Calculated properties

We ran r2SCAN on MgGeP2 (P-4m2) (at 300 K) and found that its 100 × F_cubic/F_harmonic at classical thermal displacements is 17, its percentage contribution of four-phonon processes to the scattering of heat-carrying phonons is 8 and its off-diagonal contribution to lattice thermal conductivity in percent is 0.00.